At the PBEsol level, molybdenum dioxide (111) [Fm-3m, cubic] (t_film = 8.5 Å) shows a surface electron affinity χ of 4.52 eV.

At the r2SCAN+U level, ScMoO4 (110) [Pbcn, orthorhombic] (O-terminated, with Mo beneath, from the bulk band edges) shows a surface electron affinity χ of 4.46 eV.

According to HISS, silver chloride (110) [P42/mnm, tetragonal] (t_film = 7.5 Å) (remark: doubtful: the cells may differ in a second way, such as a distortion that only some of them made, so their differences needn't come from the stated change) has a surface electron affinity χ of 3.68 eV. In the lab, AgCl (Fm-3m) shows a surface electron affinity of 3 eV.

At the r2SCAN level, La5MgRe3O16 (001) [P-1, triclinic] (terminated by a half layer of La, with O beneath, from the bulk band edges) shows a surface electron affinity χ of 3.68 eV.